{"formula": "Ge3(PO4)F3", "sg": "R3, No. 146", "xc": "DFT-HSE06", "optical permittivity ε_opt": 2.94, "refractive index": 1.71, "refractive index anisotropy (Δn)": 0.014, "reflectivity below the band gap": 0.069, "electronic polarisability [Å³ per formula unit]": 16.6}